Calculated properties

Compound  Symmetry  System  Theory  Remark  Result
NaAsF6  Fm-3m, #225  conduction-band electrons  r²SCAN + SOC  -  highest power factor over relaxation time (300 K) 3.8 ×10¹⁰ W/(m K² s); highest power factor over relaxation time (600 K) 10 ×10¹⁰ W/(m K² s); highest power factor over relaxation time (900 K) 18 ×10¹⁰ W/(m K² s)
TaMo2Be2  P4/mbm, #127  wavelength: 633, thickness: 10  r²SCAN, from the optical spectrum  -  plasma energy of the free electrons 4.17 eV
BaMg2P2  P-3m1, #164  neutral phosphorus vacancy (V(P)), P-rich  r²SCAN+rVV10  -  defect formation energy 3.93 eV
melt-quenched amorphous Zr0.55Cu0.3Al0.1Ni0.05  -  -  DFT-r2SCAN  a learned potential made the glass  harmonic heat capacity (500 K) 0.327 J/(g K); harmonic heat capacity (600 K) 0.329 J/(g K)
C7H4N3OTl  P-1, #2  -  r²SCAN + SOC  The holes are so heavy that they may hop rather than move in bands, which the calculation assumes  undoped Seebeck coefficient (900 K) -572 μV/K
Pd7InBi2As2  C2/m, #12  -  DFT-r2SCAN  -  electrons per atom (filled shells, As 4p) 3.4; band centre from the Fermi level (filled shells, As 4p) -3.76 eV
Ti7Se12  P-1, #2  -  DFT-r2SCAN  -  volume 21.5 Å³ per atom
BaSn5  P6/mmm, #191  -  PBEsol + SOC  -  resistivity at 300 K (a) 19 μΩ cm; resistivity at 300 K (c) 94 μΩ cm
Li2AcAlO4  I-42m, #121  -  DFT-r2SCAN  -  energy of formation -2.97 eV per atom
Na2PtSb2  Cmmm, #65  -  r²SCAN+rVV10  -  energy of formation -0.36 eV per atom
MgAl2O4  Cmcm, #63  beryllium on the aluminum site (Be(Al))  r²SCAN with HSE06 band edges  further charges may be stable  zero phonon line (electron capture at charge 0) 5.24 eV; relaxation energy (electron capture at charge 0) 1.50 eV; mean phonon energy (electron capture at charge 0) 80 meV; lower bound on the Huang Rhys factor (electron capture at charge 0) 18.7; classical barrier to nonradiative capture (electron capture at charge 0) 2.33 eV; emission peak if radiative (electron capture at charge 0) 3.74 eV
CrAlSe3  Cmc21, #36  two-dimensional (2D) nanosheet, 2 layers  rVV10  -  cleavage energy 0.38 J/m²
As2Te5  C2/m, #12  -  r²SCAN + SOC  The undoped crystal's own electrons and holes change the coefficient by 10 μV/K or more up to 10²⁰ per cm³ at 300 K, up to 10²⁰ at 600 K and up to 10²¹ at 900 K, and the second set's often at heavier doping and lower temperature too. Those values, of which some even have their sign reversed, hang on the overlap, and on giving electrons and holes the same relaxation time. r2SCAN can close a real gap. HSE06 gives these bands no gap  undoped carriers of each sign (300 K) 3.4e+19 per cm³; undoped carriers of each sign (600 K) 6.7e+19 per cm³; undoped carriers of each sign (900 K) 1.3e+20 per cm³
LaAs2  Cc, #9  oxygen on the arsenic site (O(As)), site 4a at 0.2 0.38 0.1  DFT-HSE06  -  transition level above valence band (+1/-1) 0.75 eV; transition level below conduction band (+1/-1) 0.30 eV
(20-1) TiV2Se4 surface  C2/m, #12  outermost layer Se, subsurface VSe  DFT-r2SCAN  -  work function 4.71 eV
MoTc2B  Cmcm  (131) surface  DFT-r2SCAN  -  surface energy 3.33 J/m²